Calculated properties

Ir₅Zn₂AlB₂ in #127 was studied in DFT-r2SCAN (remark: metallic, and in good metals electrons carry most of the heat), where its B/G equals 2.28, its vl equals 5.18 km/s, its vt equals 2.72 km/s, its average acoustic velocity equals 3.04 km/s, its T_Debye equals 390 K and its amorphous limit of the lattice thermal conductivity equals 1.1 W/(m K).